compound  space group  theory  result
AgAuZn2  P4/mmm  DFT-r2SCAN  conventional cell volume (Z = 1) 62.20 Å³; volume per atom 15.55 Å³
KTl2AlF6  No. 225  DFT-PBE  conventional cell volume (Z = 4) 690.0 Å³; volume per atom 17.25 Å³
LuTaO4  Cmc21  SevenNet-l3i5 (machine-learned potential)  conventional cell volume (24 atoms) 321.6 Å³; volume per atom 13.40 Å³
trigonal FeGa2S4  -  DFT-r2SCAN  conventional cell volume 144.2 Å³; number of formula units Z 1
Nb4CN2  I-4m2  DFT-PBEsol  conventional cell volume 166.4 Å³; number of atoms in the cell 14
CsNaTeBr4Cl2  C2  DFT-PBEsol  conventional cell volume 696.5 Å³; number of atoms in the cell 18; volume per atom 38.69 Å³
HfZrS3Se  No. 12  MACE-MPA-0+D3(BJ) (machine-learned potential)  conventional cell volume 536.2 Å³; number of formula units Z 4
In  Fm-3m  DFT-r2SCAN  conventional cell volume (4 atoms) 105.2 Å³
Ru2CoIrSi8  No. 160  DFT-PBEsol  conventional cell volume (hexagonal axes, Z = 3) 514.7 Å³
Te2Se  No. 186  rev-vdW-DF2  conventional cell volume 180.0 Å³; number of formula units Z 2
Al2In2N2PAs  No. 1  DFT-HSE06  conventional cell volume (8 atoms) 139.5 Å³
defect chalcopyrite ZnGa2Te4  I-4  PET-OMat-S (machine-learned potential)  conventional cell volume 444.2 Å³; number of atoms in the cell 14
CaCu2Si  P63/mmc  DFT-r2SCAN  conventional cell volume (8 atoms) 141.9 Å³
Hf3TaN  No. 221  DFT-HSE06  conventional cell volume 88.22 Å³; number of atoms in the cell 5
Ag4HgGe2S7  No. 9  DFT-HSE06  conventional cell volume 1291 Å³; number of formula units Z 4
ZrTa2Si6  No. 21  MACE-MPA-0 (machine-learned potential)  conventional cell volume 270.2 Å³; number of atoms in the cell 18; volume per atom 15.01 Å³
Nb3Ni3SnGeSi2  No. 6  DFT-r2SCAN  conventional cell volume 156.2 Å³; number of formula units Z 1
MgHf2Pt2  Immm  DFT-PBEsol  conventional cell volume (Z = 2) 183.5 Å³
Ta5ZrCN2  No. 156  DFT-PBEsol  conventional cell volume 123.5 Å³; number of atoms in the cell 9
BiVO4  No. 40  DFT-PBE  conventional cell volume (Z = 4) 381.4 Å³; volume per atom 15.89 Å³
Cu4ClI3  No. 8  GFN1-xTB (tight binding)  conventional cell volume 439.5 Å³; number of formula units Z 2
AuLi5Cl6  No. 146  PET-OMat-S (machine-learned potential)  conventional cell volume (hexagonal axes, 36 atoms) 787.9 Å³
Zr5Pb3  P63/mcm  SCAN  conventional cell volume 374.4 Å³; number of atoms in the cell 16
AuVO4  No. 74  DFT-r2SCAN  conventional cell volume 300.2 Å³; number of formula units Z 4; volume per atom 12.51 Å³